| Compound | Space group | Method | Remark | net magnetic moment per f.u. [Bohr magnetons] |
|---|---|---|---|---|
| MoF3 | Pm-3m | r2SCAN+SOC | other calculations of this phase find no net moment | 3.00 |